r2SCAN with HSE06 band edges gives a Hf3In gate on a-HfO2 (remark: a learned potential made the glass; doubtful) an E_F − E_v at the interface of 4.29 eV.

r2SCAN shifted to the HSE06 gap gives Tl3(B12H12)Cl (space group R-3m) a refractive index at 589 nm (E ⊥ c) of 2.07 and a refractive index at 589 nm for light polarized along c of 2.06.

DFT (r2SCAN) gives Zr6Ru5Pt (space group Immm) a per-atom electron population of the occupied Zr(4d) states of 2.9, a Zr 4d-band center vs. E_F (occupied states) of -3.13 eV, a per-atom electron population of the occupied Ru(4d) states of 7.4, a Ru 4d-band center vs. E_F (occupied states) of -2.92 eV, a per-atom electron population of the occupied Pt(5d) states of 8.9 and a Pt 5d-band center vs. E_F (occupied states) of -4.53 eV.

DFT (r2SCAN) predicts that the (100) facet of chiolite Na5Al3F14 (top layer 2 Na, then a half-occupied layer of F and 2 F) has a γ_surf of 0.69 J/m².